copper platinum oxide Cu3PtO6 (space group R3) by r2SCAN meta-GGA → shear modulus 66.0 GPa, Young's modulus 179 GPa, Poisson ratio 0.35, density 8.00 g/cm³, hydrostatic bulk modulus 203 GPa, universal anisotropy index 0.35